First-principles data

| crystal | space group | system | measured | method | remark | result |
|---|---|---|---|---|---|---|
| FrSnP | No. 186 | - | - | r²SCAN+rVV10 shifted to the HSE06 gap | - | calculated blueshift of the absorption onset from the bandgap 0.04 eV; photon energy at which the direct absorption coefficient reaches 10 μm⁻¹ 2.10 eV; α_direct at λ = 589 nm 10 per μm; ideal PCE at 0.5 μm absorber thickness (direct transitions only) 22.6 % |
| B11 TiAu | - | - | - | AM05 | - | mean density of states in a window of roughly ±0.2 eV centred on E_F 0.508 states/eV per atom; mean magnitude of the group velocity on the Fermi surface 4.037 10⁵ m/s |
| Sc6SbSe4 | No. 63 | (130) surface | - | r2SCAN | - | work function φ 3.18 eV |
| Al3Se2S | No. 12 | Immm configuration | - | r2SCAN | - | mean density of states in a window of roughly ±0.4 eV centred on E_F 0.369 states/eV per atom |
| Tl4Si2Te5Se | No. 2 | - | - | HSE06 | - | calculated energy band gap 1.27 eV |
| Ba2AlNbO6 | Fm-3m | - | - | r2SCAN | - | rate of change of the band gap with pressure 11.1 meV/GPa; calculated bandgap volume deformation potential α_V -1.95 eV; calculated logarithmic volume derivative of the minimum direct bandgap -1.92 eV; bulk modulus of elasticity 175 GPa |
| PdTiO4 | No. 109 | Ti(i) defect | - | r²SCAN with HSE06 band edges | further charges may be stable | (4+/2+) transition level above the valence band 1.42 eV; (4+/2+) transition level below the conduction band 0.74 eV |
| IrAg2CuAl4 | No. 156 | - | - | PBEsol | - | V/N 15.5 Å^3/atom |
| Pd2CuZn3Al3 | P-62m | - | - | r2SCAN | - | occupation n_3p per Al atom 2.7; normalized first moment of the occupied Al 3p projected density of states about E_F -4.06 eV |
| SrLa4Al4TiO15 | No. 65 | holes in the valence band | - | r²SCAN with spin–orbit coupling | - | Seebeck coefficient at 900 K and a carrier concentration of 1e+18 cm⁻³ 839 μV K⁻¹; Seebeck coefficient at 900 K and a carrier concentration of 1e+19 cm⁻³ 641 μV K⁻¹; Seebeck coefficient at 900 K and a carrier concentration of 1e+20 cm⁻³ 443 μV K⁻¹; Seebeck coefficient at 900 K and a carrier concentration of 1e+21 cm⁻³ 248 μV K⁻¹ |
| rutile SnO2 | - | (101) surface, t_film = 10.7 Å | SnO2 (P42/mnm): band gap = 3.7 eV (n-type) | HSEsol | - | calculated direct gap E_g,dir 2.231 eV |
| RaPbTeO6 | No. 149 | - | - | PET-MAD-S 1.6 (machine-learned potential) | - | VRH shear modulus G 37.10 GPa; isotropic Young's modulus in the Voigt–Reuss–Hill (VRH) scheme 95.72 GPa; C11 161.3 GPa; C12 82.15 GPa; C13 44.54 GPa; C33 80.41 GPa |
| La3TaPd12 | No. 123 | - | - | r2SCAN | - | enthalpy of formation -0.72 eV per atom |
| C8H7NO2S | No. 14 | - | - | r²SCAN+rVV10 shifted to the HSE06 gap | - | refractive index n for 589 nm light polarised at 23° to the c axis 1.67; index of refraction at 20° to the a-axis for a wavelength of 589 nm 1.86; index of refraction for b-polarized light (589 nm) 1.90 |
| monoclinic AlGa3N4(010) [wurtzite (11-20)]/hexagonal molybdenum diselenide (0001) stack | - | - | - | r²SCAN+rVV10 | - | interfacial work of separation 0.38 J m⁻²; closest atomic contact across the interface 3.00 Å; interface dipole potential step ΔV 0.35 eV |
| β-Mg2P2O7 | No. 12 | S(O) defect, 8j site at (0.23, 0.15, 0.22) | - | DD-RSH-CAM | - | (2+/0) transition level above the valence band 3.35 eV; (2+/0) transition level below the conduction band 6.77 eV |
| BaIrIn5 | No. 123 | - | - | r2SCAN | - | CIE L* 83; a* (CIELAB colour) 1; color parameter b* 8; C* 8 |
| RbK2PuO5 | No. 71 | - | - | r²SCAN+U | - | V/N 18.4 Å^3/atom |
| Zr5Ge3 | No. 193 | - | - | rVV10 | - | enthalpy of formation -0.73 eV per atom |
| GeSi7 | Cm | -0.8% biaxial strain in the (001) plane | - | PET-OMAD-S (machine-learned potential) | - | lowest Γ-point phonon frequency excluding acoustic modes (imaginary reported as negative) 83.57 cm⁻¹ |
| CsBaTaO4 | No. 129 | - | - | HSE06 | - | calculated minimum direct band gap 3.79 eV |
| BaCa2MgSi2O8 | No. 147 | (0001) surface, half a plane of BaO2 termination above Si, from the bulk band edges | - | HSE06 | - | E_vac − E_VBM 6.88 eV |
| BaIrB | No. 64 | - | - | r2SCAN | - | V/N 21.6 Å^3/atom |
| NbSe2Br2 | No. 12 | constrained to the NbSe2I2 lattice | - | r²SCAN+D3(BJ) | without LO-TO splitting | highest-frequency Γ mode without LO–TO splitting 342 cm⁻¹ |